Computed values

Mo1 Si2 Ti2 in P4/mbm by r²SCAN => ħω_p (intraband, unscreened) 2.67 eV, lowest plasmon excitation energy 19.85 eV, solar energy absorption of an opaque layer 44 %, fraction of daylight transmitted by a 10-nm-thick film 20 %, spectral extent of optical hyperbolicity 0.00 eV, ⟨ε<sub>2</sub>^inter⟩ (800–2500 nm) 41
Au4 Ca2 Ge3 Sn1 in P-4m2 by r²SCAN => ħω_p (intraband, unscreened) 5.17 eV, lowest plasmon excitation energy 13.11 eV, plasmonic quality factor −ε<sub>1</sub>/ε<sub>2</sub> at 633 nm 0.23, solar energy absorption of an opaque layer 38 %, fraction of daylight transmitted by a 10-nm-thick film 37 %, spectral extent of optical hyperbolicity 0.00 eV
Ta1 Ti3 in Pmm2 by r²SCAN => ħω_p (intraband, unscreened) 4.00 eV, minimum unscreened plasma energy over polarizations 3.40 eV, lowest plasmon excitation energy 9.33 eV, solar energy absorption of an opaque layer 41 %, fraction of daylight transmitted by a 10-nm-thick film 20 %, spectral extent of optical hyperbolicity 0.00 eV
Pt3Cu4 in Imm2 by r²SCAN => ħω_p (intraband, unscreened) 5.26 eV, minimum unscreened plasma energy over polarizations 3.64 eV, plasmonic quality factor −ε<sub>1</sub>/ε<sub>2</sub> at 633 nm 0.62, solar energy absorption of an opaque layer 30 %, fraction of daylight transmitted by a 10-nm-thick film 24 %, spectral extent of optical hyperbolicity 0.00 eV
Nb1 Ni1 Ti2 in P4/mmm by r²SCAN => ħω_p (intraband, unscreened) 5.09 eV, minimum unscreened plasma energy over polarizations 3.47 eV, lowest plasmon excitation energy 12.36 eV, plasmonic quality factor −ε<sub>1</sub>/ε<sub>2</sub> at 633 nm 0.31, solar energy absorption of an opaque layer 34 %, fraction of daylight transmitted by a 10-nm-thick film 23 %
Pt7 Si2 Sn1 in I4/mmm by r²SCAN => ħω_p (intraband, unscreened) 4.63 eV, minimum unscreened plasma energy over polarizations 4.45 eV, lowest plasmon excitation energy 21.01 eV, solar energy absorption of an opaque layer 41 %, fraction of daylight transmitted by a 10-nm-thick film 19 %, spectral extent of optical hyperbolicity 0.00 eV
Al4 Au4 Sr3 in Immm by r²SCAN => ħω_p (intraband, unscreened) 3.95 eV, minimum unscreened plasma energy over polarizations 3.67 eV, lowest plasmon excitation energy 12.91 eV, plasmonic quality factor −ε<sub>1</sub>/ε<sub>2</sub> at 633 nm 0.33, solar energy absorption of an opaque layer 41 %, fraction of daylight transmitted by a 10-nm-thick film 36 %
Ga5 In2 Zn4 in C2/m by r²SCAN => ħω_p (intraband, unscreened) 6.10 eV, minimum unscreened plasma energy over polarizations 5.65 eV, lowest plasmon excitation energy 12.66 eV, plasmonic quality factor −ε<sub>1</sub>/ε<sub>2</sub> at 633 nm 1.1, solar energy absorption of an opaque layer 18 %, fraction of daylight transmitted by a 10-nm-thick film 11 %